crystal  space group  case  functional  remark  result
KPH2  Imm2  -  r²SCAN  -  lowest Γ-point phonon frequency excluding acoustic modes (imaginary reported as negative) 108.0 cm-1
GaNi3Ta2  P63/mmc  -  r²SCAN  -  Ta spin moment magnitude (with SOC) 0.45 μB; Ni spin moment magnitude (with SOC) 0.45 μB; net spin moment μ_S from a spin-orbit calculation 2.50 μB per formula unit
Sr2Ca2Pb2P2BiSb  Cm  -  r²SCAN  -  lowest Γ-point phonon frequency excluding acoustic modes (imaginary reported as negative) 33.78 cm-1
AlGa2AgLa  I-4m2  -  r²SCAN  -  ΔH_f -0.57 eV per atom
CrCuSrSe3  Cmcm  -  r²SCAN  -  nearest-neighbour bond length d(Cu–Se) 2.39 angstrom; nearest-neighbour bond length d(Cr–Se) 2.63 angstrom; nearest-neighbour bond length d(Sr–Se) 3.10 angstrom
Sn2S2SeTe  P3m1  using the Ti2S2SeTe cell parameters  r2SCAN+rVV10  -  average distance from each atom to its closest neighbor 2.629 angstrom; avg. NN distance at the Sn site (6 neighbors) 2.657 angstrom
Ru2Si on CdSe(10-10)  -  -  r²SCAN  -  interface energy per unit area 1.36 J m⁻²
CuAl2O3(OH)  Cm  -  r2SCAN+D4  -  magnetic moment 0.00 Bohr magnetons per atom
amorphous Ni70W30  -  -  r²SCAN  a learned potential made the glass; some cells are partly ordered  harmonic c_V at 100 K 0.152 J g⁻¹ K⁻¹; harmonic c_V at 150 K 0.198 J g⁻¹ K⁻¹; harmonic c_V at 200 K 0.221 J g⁻¹ K⁻¹; harmonic c_V at 250 K 0.233 J g⁻¹ K⁻¹; harmonic c_V at 300 K 0.241 J g⁻¹ K⁻¹; harmonic c_V at 400 K 0.248 J g⁻¹ K⁻¹
Fe2CoPt6  Fmmm  -  r²SCAN  -  bulk modulus B_0 234 GPa
U2PaRb2Se6  C2/m  -  r2SCAN+rVV10 shifted to the HSE06 gap  -  b-axis refractive index at 589 nm 1.88; n (λ = 589 nm, E at 5° to a) 1.95; n(589 nm) nearly ⊥ ab 2.27
ordered Hg0.75Mg0.25S  Amm2  under +2.4% shear between [001] and [010]  GGA-PBEsol  -  strain energy 1.052 meV/atom; shear stress 0.569 GPa